Calculations on CdZn4Lu6Si (Cmmm) with PET-MAD-S 1.6 (machine-learned potential) yield a bulk elastic modulus of 67 GPa.
Calculations on CrSr2BaF8 (P-1) with HSE06 yield a calculated bandgap of 4.72 eV.
Calculations on RhNi2Te4 (P-1) with r²SCAN yield an imaginary part of the interband dielectric function at 3 eV of 11 and an imaginary part of the interband dielectric function at 5 eV of 6.7.
Calculations on K2SiTe3O12 (R-3m) with r2SCAN + SOC yield a valence-band spin splitting Δv of 0.00 meV, a spin-splitting parameter α of the valence band of 0.00 eV Å, a conduction-band spin splitting Δc of 0.00 meV and a spin-splitting coefficient α for conduction electrons of 0.00 eV Å.
Calculations on Bi13In13Rh (R3) with r2SCAN+rVV10 yield a D_calc of 7.31 g cm⁻³, a decomposition energy ΔEd (compound minus competing phases) of 100 meV/atom, an E_coh of 2.70 eV/atom and a D(EF) of 0.29 per eV per atom.
With r2SCAN+rVV10, we obtain for GaF3(0001) [R-3c] on AlPO4(0001) [P3121] a shortest interatomic distance across the interface of 1.76 angstrom.
With HSE06, we obtain for C6H4Cl2N2Ni (Pnma) a calculated smallest direct gap of 3.92 eV.
With r²SCAN, we obtain for CeFe2GeC (Cmcm) an E_form of -0.33 eV/atom.